O20 Si1 V7 (P$\bar{1}$, no. 2) was studied in r²SCAN+U, where its bulk modulus equals 29 GPa.

Ca1 Ir4 Mg8 (I4/mmm, no. 139) was studied in r2SCAN, where its bulk modulus equals 93 GPa.